Simulation summary

Task: estimate the r2SCAN+rVV10 on a learned potential's paths result for migration of the aluminum vacancy in ordered In0.75Al0.25Sb in P-43m, #215 (ion charge: 3, path: the easiest).
Answer: migration barrier by its own sites alone 2.38 eV